## C11H9Cl2N3O [P-1]
r²SCAN+rVV10 results
field gradient Vzz (O): -16.2 ×10²¹ V/m²
field gradient's asymmetry (O): 0.13
quadrupole coupling size (O): 10.1 MHz
highest NQR line (O): 3.01 MHz

## In$_7$Mg$_2$ (11-2) [#12]
DFT-r2SCAN results
work function: 3.93 eV

## AgPtTi [#129]
PET-MAD-S 1.6 (machine-learned potential) results
lowest optical phonon at the zone centre (negative if imaginary): 72.04 cm⁻¹

## SiO$_2$(101) [P4$_1$2$_1$2] on AgAlS$_2$(110)
r²SCAN+rVV10 results
shortest distance across: 1.72 Å

## GeRhY (110) [#62], 9.1 Å thick layer
r²SCAN+SOC results
work function: 3.60 eV

## 2H-zinc selenide, Zn monovacancy
DFT-HSE06 results
remark: further charges may be stable
transition level above valence band (+2/0): 0.28 eV
transition level below conduction band (+2/0): 2.18 eV
transition level above valence band (0/-1): 0.67 eV
transition level below conduction band (0/-1): 1.79 eV
transition level above valence band (-1/-2): 0.73 eV
transition level below conduction band (-1/-2): 1.73 eV

## Ag$_2$Rb$_2$Se$_4$U [#12]
r²SCAN+rVV10 results
mean Bader basin volume (Rb): 27.7 Å³
mean Bader basin volume (Ag): 20.2 Å³
mean Bader basin volume (U): 20.8 Å³
mean Bader basin volume (Se): 33.5 Å³

## scandium molybdate [#60], Ga at an interstitial site
r²SCAN, against HSE06's band edges results
defect's deepest level, from the nearer band edge: 2.27 eV